* Sc2HfAgN [P4/mmm]: r2SCAN convex hull distance ΔE_hull 68 meV atom⁻¹, atomization energy per atom 5.34 eV atom⁻¹, D(E_F) 0.70 per eV per atom, bare Sommerfeld coefficient 8.20 mJ/(mol K²), mass density 7.58 g/cm³, energy of formation including the spin-orbit interaction -0.926 eV atom⁻¹
* TiNiSi4 [#166]: PBEsol S_298.15 129.18 J/(mol K)
* Y2TaO5 [P-1]: PET-MAD, harmonic, on a structure that the potential relaxed and DFT didn't first phononic band gap edge ratio from a machine-learned interatomic potential (upper/lower, 1 when there is no gap) 1.02, zero-point vibrational energy (ZPVE) from a machine-learning interatomic potential 63.2 meV atom⁻¹, vibrational contribution to the entropy at T = 298 K (ML potential) 156.8 J/(mol K)
* TiAu2 [#139], uniaxially strained by +1.6% along [100]: PBEsol+DMFT electronic specific heat coefficient 8.175 mJ/(mol K²)